Computed values

With r²SCAN, we obtain for triclinic BaSr2Ge3O9 (P-1, #2) (remark: without LO-TO splitting) an ω_max(Γ) of 828 cm-1.